{"formula": "YTiRu2", "sg": "#123", "xc": "r²SCAN", "R at λ = 450 nm [%]": 50, "R at λ = 550 nm [%]": 57, "R at λ = 633 nm [%]": 54, "R at λ = 650 nm [%]": 54}
{"formula": "Nb2VRh", "sg": "Ama2", "xc": "r²SCAN", "R at λ = 450 nm [%]": 63, "R at λ = 550 nm [%]": 69, "R at λ = 633 nm [%]": 68, "R at λ = 650 nm [%]": 68}
{"formula": "SrRhInSn", "sg": "#160", "xc": "r²SCAN", "R at λ = 450 nm [%]": 38, "R at λ = 550 nm [%]": 51, "R at λ = 633 nm [%]": 53, "R at λ = 650 nm [%]": 54}
{"formula": "Ca2Zn3Al6", "sg": "#189", "xc": "r²SCAN", "R at λ = 450 nm [%]": 68, "R at λ = 550 nm [%]": 62, "R at λ = 633 nm [%]": 60, "R at λ = 650 nm [%]": 58}